{"formula": "Nb5Ru", "sg": "P4/mmm, tetragonal", "xc": "HSE03", "density of states within about 0.2 eV of the Fermi energy [states/eV per atom]": 0.720}
{"formula": "La4O3", "sg": "I4/mmm, tetragonal", "case": "ε_biax = -0.5% in the (001) plane", "xc": "TPSS", "density of states within about 0.2 eV of the Fermi energy [states/eV per atom]": 0.650}